Simulation summary

According to DFT-r2SCAN, intermetallic Pt3Cu2Zn [P-3m1] has a formation energy of -0.3 eV/atom.
At the DFT-r2SCAN level, intermetallic VAgAl2 [P4/mmm] shows a shortest V–Al bond length of 2.71 Å and a shortest Ag–Ag distance of 2.76 Å.
At the DFT-r2SCAN level, the sodium calcium hafnium hydride Na2CaHfH8 [I-4] shows an effective mass of electrons in the (001) plane of 0.71 m₀ and a conduction-band effective mass along c of 2.2 m₀.
At the DFT-HSE06 level, InGeTe3 [R-3] shows a calculated Eg of 1.2 eV.
According to r2SCAN+rVV10, the barium copper zirconium telluride Ba2CuZrTe5 [Cmc21] has an average QTAIM charge of Ba of 1.37 e, an average QTAIM charge of Cu of 0.18 e, an average QTAIM charge of Zr of 1.81 e and an average QTAIM charge of Te of -0.95 e.
According to DFT-r2SCAN, intermetallic TiPd8Zn2 [C2/m] has an average QTAIM charge of Ti of 1.60 e, an average QTAIM charge of Pd of -0.33 e and an average QTAIM charge of Zn of 0.51 e.
According to DFT-HSE06, the P-Ge pair (P_Si–Ge_Si) in diamond cubic Si has a total magnetic moment in charge state +1 of 0 μ_B.
At the r2SCAN+rVV10 level, Y(HSeO3)(SeO3)·2H2O [P212121] shows a modulus of elasticity in shear of 19.9 GPa, an E of 51.1 GPa, a Poisson's ratio ν of 0.28, a calculated density of 3.52 g/cm3, a bulk modulus (K) of 37.1 GPa and a universal elastic anisotropy index of 1.1.